Ca4GdO(BO3)3 (space group Cm) / PBE0 / unit cell volume (36 atoms): 452.2 Å³
MgLuNi2P2 (space group P-3m1) / HSE06 / unit cell volume: 91.00 Å³ / number of atoms in the cell: 6 / volume per atom: 15.17 Å³
Cs3Sm3PuS8 (space group R-3m) / r²SCAN+rVV10 / unit cell volume (hexagonal axes): 1419 Å³ / number of formula units Z: 3
Ti2Ir2Co2ZnGa (space group P-4m2) / OFR2 / unit cell volume: 105.1 Å³ / number of atoms in the cell: 8 / volume per atom: 13.13 Å³
Ta2VC3 (space group Immm) / PBEsol / unit cell volume: 123.7 Å³ / number of atoms in the cell: 12
3C-Ag / WC / unit cell volume (4 atoms): 67.07 Å³
MgCoS2 (space group R3m) / r²SCAN / unit cell volume (hexagonal axes, Z = 3): 245.9 Å³
YAlN2 (space group P3m1) / PBEsol / unit cell volume: 56.34 Å³ / number of atoms in the cell: 4
double perovskite Ba2InNbO6 / r²SCAN+rVV10 / unit cell volume: 567.6 Å³ / number of atoms in the cell: 40
Mg4Zn3O7 (space group Cmmm) / r²SCAN / unit cell volume (56 atoms): 531.4 Å³
Zr2ZnO (space group Cmcm) / PBEsol / unit cell volume (Z = 4): 240.3 Å³
Al2B2N3As (space group Cm) / LDA / unit cell volume: 182.8 Å³ / number of formula units Z: 2
YSeF (space group C2/m) / r²SCAN+D3(BJ) / unit cell volume: 251.5 Å³ / number of formula units Z: 4
Li2LaPt2As2 (space group R-3m) / r²SCAN / unit cell volume (hexagonal axes, 21 atoms): 383.0 Å³ / volume per atom: 18.24 Å³
MgCdV2O7 (space group C2) / LDA / unit cell volume (22 atoms): 272.8 Å³ / volume per atom: 12.40 Å³
Na16Ga4GeTe12 (space group I23) / r²SCAN / unit cell volume (Z = 2): 1917 Å³ / volume per atom: 29.05 Å³